Simulation summary

compound	space group	case	method	work function [eV]
Ta₂Au	No. 136	(100) slab, Au termination above 2 Ta	r2SCAN	4.71
Ca3Mg3In2Ga	-	(10-10) film, about 14 Å thick (on the ordered crystal's own axes), with Li for the outermost Ca	PBEsol	3.58